First-principles data

r2SCAN gives a Cr substitutional on Ru (Cr_Ru) in tetragonal perovskite SrRuO3 (#140) (1 out of 8) an a-axis lattice constant of 5.515 Å, a cell parameter along the c axis of 7.938 Å, a mean dopant-site bond length (CN = 6) of 1.983 Å and a relative change in mean atomic volume of -0.490 %.
r²SCAN + SOC predicts that lithium magnesium silicide (Li2MgSi) (#215) (remark: The undoped crystal's own electrons and holes change the coefficient by 10 μV/K or more up to 10¹⁹ per cm³ at 600 K and up to 10²⁰ at 900 K, and the second set's often at heavier doping and lower temperature too. Those values hang on the gap, and on giving electrons and holes the same relaxation time. r2SCAN usually makes a gap too narrow. HSE06 gives these bands a gap of 0.49 eV) has an intrinsic Seebeck coefficient at 300 K of 243 μV/K, an intrinsic Seebeck coefficient at 600 K of 125 μV/K and an intrinsic Seebeck coefficient at 900 K of 87 μV/K.
r²SCAN+rVV10 predicts that barium platinum antimonide (Ba3Pt2Sb3) (#63) has a 5p-projected electron count per Sb site in the occupied bands of 4.1 and a band center ε_5p − EF of occupied Sb states of -2.59 eV.
r2SCAN gives the Ta-Fe-Ni compound TaFe4Ni15 (#123) a total magnetic moment per atom of 0.00 μB/atom.
HSE06 gives SnGeVO6 (#102) a computed band-gap energy of 3.13 eV.
r2SCAN predicts that the Pt-Ag-Au compound PtAg2Au6 (#12) has a Pt 5d partial density of states at the Fermi level per eV per Pt atom of 0.44, an Ag 4d partial density of states at the Fermi level per eV per Ag atom of 0.047 and an Au 5d partial density of states at the Fermi level per eV per Au atom of 0.092.
r2SCAN predicts that the (120) surface of Mg2SnGeN4 (Pmn21) has a surface formation energy of 1.69 J/m^2.
r²SCAN+U shifted to the HSE06 gap predicts that potassium copper iron chloride (K2CuFeCl6) (#225) has a n∞ of 2.40, an ion-clamped dielectric constant of 5.76, a n(589 nm) of 4.34, an optical absorption edge at 1 μm⁻¹ (direct transitions only) of 1.93 eV, a computed excess of the optical onset over the energy gap of 0.33 eV and an optical absorption edge at 10 μm⁻¹ (direct transitions only) of 1.97 eV.
PBEsol predicts that Rb2TeCl4I2 (#87) (with the lattice vectors of Cs2TeCl4I2) has a mean nearest-neighbour distance of 2.815 Å and a mean distance between the rubidium site and the 12 closest atoms of 3.884 Å.
r2SCAN gives yttrium silver aluminum silicide (Y3AgAl3Si2) (#189) a volume-normalized absorption cross section of a small nanosphere in water (400–700 nm) of 12 μm²/μm³ and a volume-normalized absorption cross section of a small nanosphere in water (700–1350 nm) of 4.0 μm²/μm³.
r²SCAN+rVV10 gives ZrSnW2N6 (P4/mmm) a mass per unit volume of 7.82 g/cc, a decomposition energy ΔEd (compound minus competing phases) of 279 meV per atom, a cohesion energy of 5.98 eV per atom and a DOS at the Fermi level of 0.05 per eV per atom.
r2SCAN gives the inner-shell 2p electrons of S atoms in stannite Ag2ZnSnS4 (reference: 2H-TaS2, in space group 194) a binding energy relative to the valence band maximum of 161.50 eV, a core-level shift (CLS) of 0.69 eV, a core-level shift excluding final-state screening of 0.24 eV and a final-state screening contribution to the chemical shift of 0.45 eV.
r2SCAN predicts that Ta5Ga2Ge (I4/mcm) has an unscreened Drude plasma frequency ħω_p of 3.29 eV, a smallest principal value of unscreened ħω_p of 3.24 eV, a lowest plasmon energy of 20.27 eV, a solar absorptance αs (opaque) of 46 %, a fraction of daylight transmitted by a 10-nm-thick film of 25 % and a width of the hyperbolic frequency range of 0.00 eV.
r2SCAN predicts that MgNi4Zn3 (P4/mmm) has a volume of 12.0 Å^3/atom.
r²SCAN+rVV10 with HSE06 band edges predicts that a defect chalcopyrite ZnAl2Te4(100)/cubic GaSb(100) junction has a VBO (ZnAl2Te4 − GaSb) of -0.818 eV and a CBO (ZnAl2Te4 − GaSb) of 0.764 eV.
a test of r²SCAN+U's magnetic order (no splitting calculated) predicts that cerium rhenium chloride (CeReCl7) (#131) (remark: not an altermagnet) has a mean AM spin splitting at the HSE06 level of 0.000 eV.